Computed values

AlBP2 (P3m1), +1% biaxial strain in the (11-20) plane; GW (G0W0 from PBE); calculated lowest direct bandgap 1.971 eV
LiTlCr2S4 (Imma); PBE; magnetic moment 0.8 μ_B/atom
CsCl-type LiAg (Pm-3m); PBE+SOC; DOS near EF (about ±0.2 eV) 0.291 states/eV per atom
BN (P-6m2), sheet, 5 layers; LDA; cleavage energy Ecl 0.2 J m⁻²
CrFeSi2Y (I-4m2, No. 119), j: 0.6, double counting: fixed, kelvin: 600; PBEsol+DMFT at 600 K with J = 0.6 eV and a fixed double counting, paramagnetic; DMFT spectral gap in the paramagnetic state 0.0 eV; maximum persistent local magnetic moment along one axis in the paramagnetic state (DMFT) 1.8 Bohr magnetons; largest instantaneous local magnetic moment along one axis from DMFT 2.54 Bohr magnetons
ordered Ge0.25Si0.75 (P3m1, No. 156); PBEsol; Hill shear modulus 58.96 GPa; VRH-averaged elastic modulus E 144.4 GPa; elastic stiffness constant C11 176.9 GPa; elastic stiffness constant C12 49.45 GPa; elastic stiffness constant C13 33.18 GPa
Pb2ZrTiO6 (P4mm); r2SCAN+rVV10; mass density 7.95 g/cm^3; energy above the convex hull of competing phases 18 meV atom⁻¹; cohesion energy 6.10 eV atom⁻¹
CuS3Se3Sn2Tl3 (P63, No. 173); r²SCAN; mean atomic volume 25 A^3/atom
TaVW2B6 (Amm2); r²SCAN; bulk modulus 328 GPa
AlCSm2Th (P4/mmm, No. 123); PET-OMat, quasi-harmonic to first order, on a structure that the potential relaxed and DFT didn't; direction-averaged linear CTE at 300 K (MLIP) 7.1 ×10⁻⁶ K⁻¹; MLIP-predicted mean CLTE, 300 K to 1000 K 7.6 ×10⁻⁶ K⁻¹; linear thermal expansion coefficient along the a axis at 300 K from a machine-learning potential 12.9 ×10⁻⁶ K⁻¹; linear thermal expansion coefficient along the b axis at 300 K from a machine-learned potential 12.9 ×10⁻⁶ K⁻¹
C2Gd (I4/mmm, No. 139); r²SCAN; formation energy per atom -0.3 eV atom⁻¹ [observed: formation enthalpy -0.361 eV/atom (298 K)]
ZnInGaSe4 (I-4); r2SCAN's bands and phonons, by Fröhlich's formula; Fröhlich coupling constant α of the more strongly coupled carrier (r2SCAN phonons) 0.90
NbS2Br2 (P-1), sheet, 2 layers; r2SCAN+D3(BJ); cleavage energy Ecl 0.3 J m⁻²
LaLu2Pt2 (P21/m, No. 11); PBEsol; magnetic moment 0.0 μ_B/atom
Cs2F6Pt (P-3m1, No. 164); r²SCAN; mass density 5.67 g/cm^3; energy above the convex hull of competing phases -70 meV atom⁻¹; cohesion energy 3.77 eV atom⁻¹
ordered Mg0.2Zn0.8S (I-4, No. 82), (100) surface plane, 12.8-Å-thick slab; PBE (remark: doubtful: it includes the strain energy of another functional's geometry); surface energy 0.9 J m⁻²
Ta2Te6Zr (P-31m, No. 162); r2SCAN+D4; mass density 7.83 g/cm^3; electronic density of states at the Fermi level N(EF) 0.568 per eV per atom
Te2TlY (R-3m, No. 166); r²SCAN; calculated lowest direct bandgap 1.413 eV
MnRhGa (P63/mmc); r²SCAN (remark: the magnetic order is undecided); highest magnetic moment on any atom 3.82 Bohr magnetons; μ_0M_s 1.06 T; absolute spin polarisation at the Fermi level 3 %; lowest energy among non-FM spin configurations, referenced to FM 1 meV per magnetic atom
F6GaK2Na (Fm-3m, No. 225); PBE; mass density 3.18 g/cm^3; energy above the convex hull of competing phases -30 meV atom⁻¹; cohesion energy 4.06 eV atom⁻¹
CsAg2GaF6 (R3); r2SCAN+rVV10; rigidity modulus 13 GPa; elastic modulus (E) 36 GPa
cubic F6MnZr (Fm-3m, No. 225); r²SCAN; mass density 3.10 g/cm^3; cohesion energy 5.38 eV atom⁻¹ [observed: density 3.177 g/cm³ (cubic, ordered ReO3 type, X-ray density)]
ordered Sn0.375Si0.625 (Pmm2, No. 25); PBE; formation energy per atom 0.2 eV atom⁻¹
Na2CuV2F14 (P21); r2SCAN+U+rVV10; mean atomic volume 12 A^3/atom